Sr2Si2O5(OH)2·H2O [Fdd2] (at 300 K) was studied in r²SCAN, where its κ_lat equals 1.7 W/m-K, its κ_lat without phonon-isotope scattering equals 1.7 W/m-K, its lattice thermal conductivity at a crystallite size of 100 nm equals 1.5 W/m-K, its lattice heat diffusivity equals 0.82 mm²/s and its isochoric volumetric heat capacity equals 2.09 MJ/(m³ K). Within r2SCAN+rVV10, americium(III) oxybromide (AmOBr) [P4/nmm] (absolute temperature 600 K) is found to have a lattice thermal conductivity κL in the a direction of 3.3 W/m-K, a lattice thermal conductivity along the b axis of 3.3 W/m-K and a phonon thermal conductivity parallel to c of 0.42 W/m-K.